{"compound": "Ta2WRe4Al", "space_group": "I4/mmm", "system": "(314) surface", "method": "r2SCAN meta-GGA", "electron work function [eV]": 4.38}
{"compound": "LaAu2In3", "space_group": "C2/m", "method": "r2SCAN meta-GGA", "σ_abs/V for a small spherical nanoparticle in water at λ = 400–700 nm [μm²/μm³]": 16, "σ_abs/V for a small spherical nanoparticle in water at λ = 700–1350 nm [μm²/μm³]": 3.4}
{"compound": "Ni2HoP2", "space_group": "#139", "method": "r2SCAN meta-GGA", "maximum ρλ over the transport axes [×10⁻¹⁶ Ω m²]": 17.5}
{"compound": "orthorhombic tritantalum pentanitride", "system": "Ge incorporated on the Ta sublattice, 8f site at (0, 0.13, 0.56), in equilibrium with the host's decomposition products", "method": "r2SCAN with HSE06 band edges", "defect formation energy at mid-gap [eV]": 3.37}
{"compound": "LuMgNO", "space_group": "#51", "method": "HSE06 hybrid DFT", "calculated direct band gap [eV]": 2.478}
{"compound": "SrBa5O6", "space_group": "#12", "method": "r2SCAN meta-GGA", "vib. free energy (50 K) [meV atom⁻¹]": 31, "vib. free energy (100 K) [meV atom⁻¹]": 26, "vib. free energy (200 K) [meV atom⁻¹]": 6, "vib. free energy (298 K) [meV atom⁻¹]": -25, "vib. free energy (600 K) [meV atom⁻¹]": -164, "vib. free energy (1000 K) [meV atom⁻¹]": -406}
{"compound": "AlCo3Sc2", "system": "(10-10)-cut slab, around 9 Å in thickness, indices relative to the ordered structure's axes, outermost Co exchanged for Ir", "method": "PBEsol+DMFT", "max. long-lived d moment (PM state) [μ_B]": 0.325, "largest equal-time local magnetic moment of any d shell [μ_B]": 1.444, "quasi-particle mass in units of the bare band mass": 1.376}
{"compound": "KHgAlF6", "space_group": "P-31c", "method": "r2SCAN meta-GGA", "energy above the hull (EAH) [meV atom⁻¹]": 32, "atomization energy per atom [eV per atom]": 4.07, "crystallographic density Dx [g/cm^3]": 4.39, "formation energy with SOC [eV per atom]": -2.935}